| formula | space group | system | theory | remark | result |
|---|---|---|---|---|---|
| Li3PrBi2 | P-3m1 | - | r²SCAN | - | resistivity × MFP, worst axis 774 ×10⁻¹⁶ Ω m² |
| YHBrI | P63mc | -1% uniaxial strain along [0001] | r²SCAN+D3(BJ) | - | lowest optical-branch frequency at the BZ center (negative for an imaginary mode) 18.30 cm-1 |
| rhombohedral Sb | R-3m | -3% biaxial strain in the (10-10) plane | r²SCAN+SOC | - | average DOS within approximately ±0.2 eV of the Fermi level 0.080 states/eV per atom |
| Ti3Cr2Si3 | P63/mcm | - | r²SCAN | - | shear modulus 101 GPa; Young's modulus 247 GPa; Poisson coefficient 0.22; crystal density 5.04 g/cm³; incompressibility K 147 GPa; elastic anisotropy index Aᵁ 0.53 |
| Hf5Al2C3 | R-3m | single sulfur impurity atom | r²SCAN | - | heat of solution of sulfur on the carbon sublattice -2.16 eV; solution energy of S on the C site at saturation 1.22 eV; volume change per S atom substituting for C 6.9 Å3 |
| NbMo2Pt2Al6 | Cm | - | optB88-vdW | - | average DOS within approximately ±0.4 eV of the Fermi level 0.658 states/eV per atom |
| MoIrAl3 | Pm-3m | - | r²SCAN | - | net magnetization 0.3 μ_B/atom |
| Ba3Pd2Al9 | Immm | - | r²SCAN | - | bare conduction-electron plasma energy E_p 3.32 eV; unscreened plasma energy (minimum over polarisation directions) 3.02 eV; energy of the lowest-lying plasmon 11.63 eV; fraction of incident sunlight absorbed by an opaque specimen 44 %; luminous transmittance of a 10 nm thick film 22 %; spectral extent of optical hyperbolicity 0.00 eV |
| Y3Te4 | Pbam | - | r²SCAN+rVV10 | - | CIELAB lightness L* 60; colour parameter a* -5; b* (CIELAB color) -9; C* (CIELAB color) 10 |
| V2MoCr | F-43m | - | r²SCAN | - | lowest optical-branch frequency at the BZ center (negative for an imaginary mode) 249.0 cm-1 |
| calcium stannate (CaSnO3) | R-3 | Sn self-interstitial, in the growth that favours it most | r²SCAN with HSE06 band edges | further charges may be stable | E_f(q = +4, E_F = E_VBM) -7.37 eV; E_f(q = 0, E_F = E_VBM) 5.96 eV |
| C13H16N2O5 | P-1 | - | r²SCAN+rVV10 | - | average net Bader charge per C atom 0.32 e; average net Bader charge per H atom 0.08 e; average net Bader charge per O atom -0.91 e; average net Bader charge per N atom -0.45 e |
| MgRhAuZn | Pmmm | - | r²SCAN | - | second-order elastic constant C11 168 GPa; second-order elastic constant C12 124 GPa; second-order elastic constant C13 110 GPa; second-order elastic constant C22 213 GPa; second-order elastic constant C23 101 GPa; second-order elastic constant C33 208 GPa |
| MgPtIn | F-43m | - | PBEsol | - | V/N 21 Å³/atom |
| NaBa3OsO6 | R-3c | - | r²SCAN shifted to the HSE06 gap | - | optical absorption edge at 1 μm⁻¹ (direct transitions only) 2.79 eV; computed onset–gap separation (E_onset − E_gap) 0.02 eV; optical absorption edge at 10 μm⁻¹ (direct transitions only) 2.88 eV; direct absorption coefficient at 589 nm 0.00 per μm; theoretical maximum power conversion efficiency of a 0.5 μm thick solar cell from direct absorption 4.5 % |
| (010) CsTlF2 surface | C2/m | 8.3 Å film | PBEsol | - | surface energy per unit area 0.1 J/m^2 |